compound	space group	functional	spin part of the magnetisation [T]
FeBaLiF6	P312	r2SCAN with spin–orbit coupling	0.44
Pd2Pt	P-3m1	r2SCAN with spin–orbit coupling	0.28
Sc2TiCo5Si2	P4/mbm	r2SCAN with spin–orbit coupling	0.26
VCr2Pt9	P4/mmm	r2SCAN with spin–orbit coupling	0.47
ordered Ni7Ge0.5Si0.5	P4/mmm	r2SCAN with spin–orbit coupling	0.53
FeCo3	I4/mmm	r2SCAN with spin–orbit coupling	2.15
CuPdF4	P21/c	r2SCAN with spin–orbit coupling	0.15
GaPt6Ni5	Immm	r2SCAN with spin–orbit coupling	0.44
Sn2Rh4Ni2B	I4/mmm	r2SCAN with spin–orbit coupling	0.09
Zn2Pd6Ni	P42/mnm	r2SCAN with spin–orbit coupling	0.12
RuCo3	P63/mmc	r2SCAN with spin–orbit coupling	1.63
AlFe5	Cmmm	r2SCAN with spin–orbit coupling	2.08